Within DFT (PBEsol), CdHgSe2 (cadmium mercury selenide) (space group No. 31) is found to have a unit-cell volume of 228.7 Å³ and a number of atoms in the cell of 8. hexagonal LaH3O3 (space group P63/m) was studied in r2SCAN+D3(BJ)+SOC, where its unit-cell volume (14 atoms) equals 140.5 Å³. Within rev-vdW-DF2, CsHSe (space group No. 107) is found to have a unit-cell volume (Z = 2) of 215.0 Å³. BaCr2SnO6 (barium chromium tin oxide) (space group No. 123) was studied in PET-OMat-S (machine-learned potential), where its unit-cell volume equals 121.2 Å³ and its number of formula units Z equals 1. Within DFT (PBEsol), rock salt lanthanum nitride is found to have a unit-cell volume of 144.9 Å³ and a number of formula units Z of 4. Within r2SCAN meta-GGA, Tl2Pd5Se6 (thallium palladium selenide) (space group No. 166) is found to have a unit-cell volume (hexagonal axes, Z = 3) of 873.2 Å³ and a volume per atom of 22.39 Å³. Ir10NiAg intermetallic (space group No. 139) was studied in r2SCAN meta-GGA, where its unit-cell volume equals 339.9 Å³, its number of formula units Z equals 2 and its volume per atom equals 14.16 Å³. TaGe (space group Cmmm) was studied in rSCAN, where its unit-cell volume (Z = 2) equals 77.38 Å³.